AM05 run on Ba-Cu-Sn compound BaCuSn3 (I4mm) finished: c33 = 89.35 GPa, c44 = 31.82 GPa, ν_VRH = 0.294, polycrystalline longitudinal elastic wave velocity vl = 3.560 km s⁻¹, polycrystalline transverse sound velocity = 1.923 km s⁻¹, Debye temperature from elastic constants = 214.4 K
r2SCAN+rVV10 run on In2Te2Se (Cc) finished: average vibrational frequency of the indium atoms = 117 cm-1, average vibrational frequency of the tellurium atoms = 104 cm-1, average vibrational frequency of the selenium atoms = 124 cm-1
r2SCAN run on Mn-Ni-Ga compound MnNi3Ga (C2/c) finished: rigidity modulus = 60.5 GPa, modulus of elasticity = 163 GPa, ν = 0.34, density = 8.61 g/cm3, bulk modulus B = 174 GPa, AU = 5.4
r2SCAN run on Pd0.492Al0.508 (Fm-3m), random alloy finished: heat of formation = -0.65 eV atom⁻¹
r2SCAN run on LaAlWO6 (P312) finished: effective mass of electrons = 1.40 m_e
r2SCAN run on Ba-Ca-Zn compound BaCa2Zn2 (Cmmm) finished: interband contribution to ε2 at 3 eV = 3.9, interband contribution to ε2 at 5 eV = 2.8
r2SCAN+U+rVV10 run on Mn(CO3)(O2) (P1) finished: density = 2.86 g/cm3
r2SCAN run on TiCu4Zn (F-43m) finished: electric field gradient (EFG) Vzz at titanium nuclei = 0.00 ×10²¹ V/m², electric field gradient (EFG) Vzz at copper nuclei = -5.96 ×10²¹ V/m², Cu quadrupolar asymmetry parameter ηQ = 0.00, magnitude of CQ(Cu) = 31.7 MHz, max. NQR freq. (Cu) = 15.9 MHz, electric field gradient (EFG) Vzz at zinc nuclei = 0.00 ×10²¹ V/m²
r2SCAN run on palladium scandium oxide (PdSc3O6) (R-3) finished: bulk modulus K = 177 GPa
r2SCAN run on Sr-Ag-Zn compound Sr2AgZn (Amm2) finished: free-carrier plasma frequency = 3.85 eV, √⟨v_F²⟩ = 5.11 ×10⁵ m/s, interconnect figure of merit ρλ = 19.6 ×10⁻¹⁶ Ω m², ωp,min = 3.15 eV, ħω_p (max) = 4.53 eV, ρλ along the most favorable axis = 15.3 ×10⁻¹⁶ Ω m²
r2SCAN with spin–orbit coupling run on Mn-Pd-Pt compound MnPd12Pt3 (P4/mmm) finished: magnetocrystalline anisotropy constant = -0.39 MJ/m³, magnetocrystalline anisotropy energy = -0.58 meV per magnetic atom, spin magnetization = 0.42 T
HSE06 run on W-Al compound WAl (P4/mmm) finished: min. optical phonon freq. at Γ (imag. as negative) = 190.9 cm-1
r2SCAN run on PtCrPaO6 (P-31c) finished: theoretical band gap = 1.63 eV
r2SCAN run on ordered Hf1.5Zr0.5Ru (P4/mmm), 99Ru Mössbauer spectrum finished: Ru IS vs. Ru metal = -0.08 mm/s, Ru Mössbauer quadrupole coupling constant e²qQ = -0.03 mm/s, electric field gradient (EFG) Vzz at ruthenium nuclei = -0.45 ×10²¹ V/m², Ru quadrupolar asymmetry parameter ηQ = 0.00
r2SCAN run on wollastonite (CaSiO3) (P-1), neutral Ca vacancy, site 2i at 0.03 0.25 0.01, Ca-rich finished: formation energy E_f = 11.28 eV
r2SCAN with HSE06 band edges run on ordered Ga0.5Al1.5O3 (P-1), point defect Si_Al, crystallographic site 2i, (x, y, z) = (0.2, 0.7, 0.18) (remark: further charges may be stable) finished: (-1/+1) charge transition level above the VBM = 5.67 eV, (-1/+1) charge transition level below the CBM = 0.09 eV
PET-OMat-S (machine-learned potential) run on L21 MnCo2Ge, ε_biax = +1.6% in the (001) plane, all other strains zero finished: strain energy = 7.864 meV atom⁻¹, mean biaxial stress (tension positive) = 6.418 GPa
HSE06 run on Ag2MgSiTe4 (I-4) finished: theoretical band gap = 1.75 eV
PBEsol run on Pd-Mg compound PdMg5 (P-62m) finished: e-ph resistivity at 300 K (I ∥ ab) = 6.553 micro-ohm cm, c-axis resistivity due to electron-phonon scattering at 300 K = 5.909 micro-ohm cm, electron-phonon coupling parameter = 0.254, electron mean free path λ (300 K) = 17.60 nm
r2SCAN run on Nb-Mn-Mg compound Nb6MnMg (Pm-3) finished: unit-cell parameter a = 5.158 Å, density = 7.705 g/cm3, average nearest-neighbor distance = 2.579 Å, smallest first-neighbour distance of manganese = 2.861 Å, distance from manganese to the furthest atom in its first coordination sphere = 2.861 Å
r2SCAN run on Er2Sn2O7 (Fd-3m), at 300 K finished: 50% thermal conductivity accumulation frequency = 48 cm-1, 90% thermal conductivity accumulation frequency = 239 cm-1
r2SCAN+U run on BaLa2CuO5 (I4cm) finished: spin splitting between the valence band edges = 0.10 eV, onset of opposite-spin states above the bottom of the conduction band = 2.20 eV
HSE06 with spin–orbit coupling run on BaMgBiF (P4/nmm), electrons finished: Seebeck coefficient S at T = 600 K and doping concentration 1e+18 cm⁻³ = -474 μV K⁻¹, Seebeck coefficient S at T = 600 K and doping concentration 1e+19 cm⁻³ = -281 μV K⁻¹, Seebeck coefficient S at T = 600 K and doping concentration 1e+20 cm⁻³ = -124 μV K⁻¹, Seebeck coefficient S at T = 600 K and doping concentration 1e+21 cm⁻³ = -68 μV K⁻¹
r2SCAN shifted to the HSE06 gap run on T′-phase Nd2CuO4 (remark: 4f levels left out) finished: theoretical absorption onset energy minus bandgap = 0.78 eV, direct optical absorption onset E_onset at 10 μm⁻¹ = 3.16 eV, direct contribution to the absorption coefficient at 589 nm = 0.00 per μm, ideal solar cell efficiency for a 0.5 μm thick absorber with direct absorption only = 2.5 %